Rb2In2TeS3 (space group C2/c) | r²SCAN+rVV10 | unit-cell volume 2060 Å³ | number of atoms in the cell 64
CsSnI2Br (space group Pnma) | r²SCAN+rVV10 | volume of the conventional unit cell (20 atoms) 861.2 Å³
V2InN (space group P63/mmc) | DFT (PBEsol) | volume of the unit cell 102.2 Å³ | number of formula units Z 2
CuAlOSe (space group P4/nmm) | r2SCAN meta-GGA | cell volume V 108.5 Å³ | number of formula units Z 2
copper scandium oxide (CuScO2) (space group P4/mmm, no. 123) | SCAN | cell volume 41.56 Å³ | number of formula units Z 1 | volume per atom 10.39 Å³
Br12Mn3W2 (space group C2/m, no. 12) | r²SCAN+U+rVV10 | unit cell volume (34 atoms) 1008 Å³
inverse perovskite NNd3Pb | r²SCAN+rVV10 | conventional cell volume 125.5 Å³ | number of formula units Z 1
W7Ru (space group C2/m) | r²SCAN+SOC | unit cell volume 250.7 Å³ | number of formula units Z 2 | volume per atom 15.67 Å³
AlInSe3 (space group C2/m, no. 12) | vdW-DF-cx | unit cell volume (20 atoms) 533.6 Å³
LaCuTe2 (space group P21/c) | r2SCAN meta-GGA | volume of the unit cell (16 atoms) 453.9 Å³
zinc germanium dinitride (ZnGeN2) (space group P-4m2, no. 115) | r2SCAN meta-GGA | volume of the unit cell 45.32 Å³ | number of formula units Z 1 | volume per atom 11.33 Å³
Co2Fe3Pd (space group P4/mmm, no. 123) | DFT (PBE) | volume of the unit cell (6 atoms) 73.74 Å³
KO2Rh (space group R-3m, no. 166) | r2SCAN meta-GGA | unit cell volume (hexagonal axes) 150.8 Å³ | number of formula units Z 3
CeLaNiSe4 (space group P21/m, no. 11) | r2SCAN meta-GGA | cell volume (14 atoms) 339.4 Å³ | volume per atom 24.24 Å³
HfZrAl (space group P63/mmc) | r²SCAN+rVV10 | cell volume 119.9 Å³ | number of atoms in the cell 6 | volume per atom 19.98 Å³
D022 Ni3V | DFT (PBE) | conventional cell volume 89.84 Å³ | number of formula units Z 2 | volume per atom 11.23 Å³
CHfN2Zr2 (space group P-3m1, no. 164) | SevenNet-0 (machine-learned potential) | volume of the unit cell (6 atoms) 74.34 Å³ | volume per atom 12.39 Å³
S5Ta2 (space group Cmmm, no. 65) | SevenNet-0 (machine-learned potential) | unit-cell volume (Z = 2) 348.7 Å³ | volume per atom 24.91 Å³
AsLa2Pd2Sn (space group P-6m2, no. 187) | r2SCAN meta-GGA | unit cell volume (Z = 1) 146.3 Å³
AgAu2Lu3Pd6 (space group C2/m, no. 12) | HSE12s | volume of the unit cell (Z = 2) 418.1 Å³
zirconium orthogermanate (ZrGeO4) (space group F222, no. 22) | MACE-MPA-0 (machine-learned potential) | conventional cell volume (24 atoms) 311.2 Å³ | volume per atom 12.97 Å³
ScPS4 (space group P21/c) | r²SCAN+rVV10 | unit cell volume 523.9 Å³ | number of formula units Z 4
Cd3LiO4Tl (space group Cm, no. 8) | HSE06 hybrid DFT | cell volume 276.0 Å³ | number of formula units Z 2
TlGeSe3 (space group Aea2) | r2SCAN meta-GGA | unit cell volume (40 atoms) 1253 Å³ | volume per atom 31.33 Å³
Ge2Ni4Si2Zr3 (space group Cm, no. 8) | MACE-MPA-0 (machine-learned potential) | unit cell volume 326.8 Å³ | number of atoms in the cell 22
Ge2N (space group P-3m1) | r2SCAN meta-GGA | unit-cell volume (6 atoms) 96.12 Å³
Cd2Hg2MgS5 (space group Imm2, no. 44) | HSE06 hybrid DFT | unit cell volume 501.6 Å³ | number of atoms in the cell 20 | volume per atom 25.08 Å³
monoclinic disilver carbonate | DFT (PBEsol) | unit-cell volume 148.0 Å³ | number of atoms in the cell 12
Ca6Mg2CuAg3 (space group I4mm) | r2SCAN meta-GGA | volume of the conventional unit cell (24 atoms) 639.5 Å³ | volume per atom 26.64 Å³
AsGa2InNSb (space group P1, no. 1) | DFT (PBEsol) (remark: doubtful: it relaxed to a cell whose proportions differ from the given one's by over 8%) | unit-cell volume 255.0 Å³ | number of formula units Z 2
BaCa5YBi2AlO6 (space group Cmcm) | r2SCAN meta-GGA | unit cell volume 1357 Å³ | number of atoms in the cell 64 | volume per atom 21.20 Å³
Cu2InSb (space group P-6m2, no. 187) | DFT (PBE) | unit cell volume (4 atoms) 77.58 Å³